First-principles data

KEuP4O12 [P2_1] by DFT (r2SCAN) → magnetization M 0.3 Bohr magnetons per atom
A7 phosphorus [R-3m] by r²SCAN+rVV10 → high-frequency edge of the phonon DOS 446 cm⁻¹, arithmetic mean of the phonon frequencies 266 cm⁻¹, ΘD from the first moment of the phonon DOS 510 K, width of the widest forbidden frequency range between phonon bands 23 cm⁻¹, vibrational zero-point energy 49.4 meV per atom, specific isochoric heat capacity cv at T = 298 K 0.696 J/(g K) [experimental value: P (red): Debye temperature = 800 K (298 K)]
Ta2Te3 [C2/m] by r²SCAN+rVV10 → calculated band gap Eg 0.0 eV
In8BiAs7 [F-43m] by r²SCAN+rVV10 → magnetization M 0.0 Bohr magnetons per atom
Li2VO(P2O7) [P2_1/c] by r²SCAN+U → calculated band gap Eg 2.5 eV
PbYInBr6 [P-31c] by hybrid DFT (HSE06) → calculated minimum direct band gap 3.77 eV, bandgap calculated with spin–orbit coupling (SOC) 3.07 eV, calculated SOC-corrected minimum direct gap 3.07 eV
HfTiMoZn [P4mm] by DFT (r2SCAN) → electron-phonon resistivity at 300 K 33 μΩ·cm
Y2ZrO5 [Pnma] by Boltzmann equation in the hybrid HSE06 → coherence (tunnelling) conductivity normalised to total κL at 300 K (HSE06 + BTE) 10.77 %, maximum-to-minimum directional phonon thermal conductivity ratio at 300 K from HSE06 1.34, lowest principal lattice thermal conductivity κ_lat at T = 300 K with the HSE06 hybrid functional 5.46 W/mK, mean relative phonon linewidth at 300 K (HSE06) 2.0 %, average κL at 300 K (HSE06, BTE) 6.35 W/mK
ScHf2Fe4Si4 [C2/m] by DFT (r2SCAN) → magnetization M 0.0 Bohr magnetons per atom
Zr3Cu2Zn [P4/mmm] by DFT (r2SCAN) → Cu magnetic moment 0.08 μ_B
Cu(111) on a CaNb2O4(011) substrate by r²SCAN+rVV10 (remark: this method failed a lab check: work of separation) → work of separation per unit area 1.73 J m⁻²
ZnPuF6·3H2O [P-1] by r²SCAN+U → magnitude of the Pu spin magnetic moment with spin-orbit coupling 3.41 μ_B, net spin magnetic moment including spin–orbit interaction 3.85 μB per formula unit
K4NpPu3O8 [R-3m] by DFT (r2SCAN) → magnetization M 0.0 Bohr magnetons per atom
Pm-3m Ni3Si(100) on Pmmn Ag3Sn(001) by r²SCAN+rVV10 → work of separation per unit area 3.22 J m⁻², d_min (film–substrate) 2.45 Å, ΔΦ (film relative to the substrate) 0.61 eV
V2Sb(PO4)3 [C2/c] by r²SCAN+U → maximum sphere-projected spin moment 1.51 μ_B, energy difference E_non-AM − EAM between the most stable non-altermagnetic and altermagnetic orders -0.4 meV per magnetic atom
hexagonal boron nitride, migration of the Al interstitial, q = +1 by RPA+ on HSE06's orbitals (remark: this method missed its lab check) → Em in the (0 0 1) plane 0.11 eV
V5Mn4Co [P4/mmm] by DFT (r2SCAN) → volume-normalised absorption cross-section of a small spherical particle in water over 400–700 nm 9.4 μm²/μm³, volume-normalised absorption cross-section of a small spherical particle in water over 700–1350 nm 5.0 μm²/μm³
GaAs(110)/PtAl2 interface by r²SCAN with HSE06 band edges (remark: this method failed its lab check) → n-type Schottky barrier height 0.60 eV, p-type Schottky barrier height 0.63 eV
Zr2CO [R-3m], (10-14) surface, ending in Zr2CO over Zr2CO by DFT (r2SCAN) → scalar surface stress ½ Tr f (positive if tensile) 3.0 N/m
In5Ge3 [P3m1] by DFT (r2SCAN) → cell volume per atom 26 Å3/atom
InAl2GaAs2Sb2 [Cm] by B3LYP → calculated band gap Eg 1.4 eV
tetragonal calcium tungstate, Li_Ca, at the allowed chemical potentials that minimize its formation energy by r²SCAN with HSE06 band edges (remark: further charges may be stable) → energy of formation for net charge +1 with the electron chemical potential at the VBM 3.28 eV, energy of formation for net charge 0 with the electron chemical potential at the VBM 2.57 eV, energy of formation for net charge -1 with the electron chemical potential at the VBM 3.48 eV
Rb2CdPuSe4 [P2/m] by r²SCAN+rVV10 → E_f -1.3 eV per atom
RbGdW2O8 [C2/c] by DFT (r2SCAN) → magnetization M 0.0 Bohr magnetons per atom